Simulation summary

r²SCAN gives La₆IrO₁₂ (R-3) a density of 6.64 g/cm³, an energy above competing phases of -12 meV/atom and a cohesive energy of 6.54 eV/atom.